Calculated properties

Calculations on orthorhombic SnGe₃ (space group Fmm2) with PW91 yield a volume of the conventional unit cell of 458.5 Å³, a number of formula units Z of 4 and a volume per atom of 28.66 Å³.

Calculations on orthorhombic CuZn₂GaSe₄ (space group Pmn2₁) with r²SCANh yield a unit-cell volume (Z = 2) of 356.3 Å³.

With DFT-PBEsol, we obtain for monoclinic Cd₆SSe₂Te₃ (space group C2/m) a volume of the unit cell of 583.0 Å³ and a number of formula units Z of 2.

Calculations on tetragonal Ti₂Ir₃Ga (space group P4/mmm) with DFT-r2SCAN yield a volume of the conventional unit cell of 87.98 Å³ and a number of formula units Z of 1.

Calculations on tetragonal Li₅ScN₂Te (space group P4/mmm) with PET-OMat-S (machine-learned potential) yield a unit cell volume (Z = 1) of 142.1 Å³ and a volume per atom of 15.79 Å³.

With vdW-DF3-opt2, we obtain for tetragonal PdTc₂O₈ (space group P4̄) a conventional cell volume of 183.1 Å³, a number of atoms in the cell of 11 and a volume per atom of 16.65 Å³.

With rSCAN, we obtain for cubic calcium zirconium trioxide a unit-cell volume (Z = 1) of 69.34 Å³.

Calculations on tetragonal Sn₂HfO₄ (space group P4₂/mbc) with DFT-HSE06 yield a cell volume of 485.1 Å³, a number of atoms in the cell of 28 and a volume per atom of 17.32 Å³.

Calculations on InAl2BSb4 (space group P-4m2) with DFT-r2SCAN yield a volume of the unit cell of 222.8 Å³ and a number of formula units Z of 1.

With r²SCAN+rVV10, we obtain for hexagonal PbNbTe₂ (space group P6̄m2) a volume of the unit cell (4 atoms) of 115.9 Å³ and a volume per atom of 28.97 Å³.

Calculations on rhombohedral PbGe₂I₆ (space group R3̄m) with r²SCAN+rVV10 yield a unit cell volume (hexagonal axes, Z = 3) of 1015 Å³.

Calculations on cubic TiTaCo₆ (space group Fm3̄m) with DFT-r2SCAN yield a unit cell volume of 374.1 Å³ and a number of atoms in the cell of 32.